Computed values

* B1 In1 N2 [I-42d, #122]: DFT-r2SCAN volume 10 Å³ per atom
* Gd2O2IBr [P4mm]: r2SCAN+rVV10 electrons per atom (filled shells, Gd 5d) 1.3, band centre from the valence band top (filled shells, Gd 5d) -3.02 eV, electrons per atom (filled shells, Gd 4f) 7.1, band centre from the valence band top (filled shells, Gd 4f) -3.33 eV, electrons per atom (filled shells, O 2p) 4.8, band centre from the valence band top (filled shells, O 2p) -2.69 eV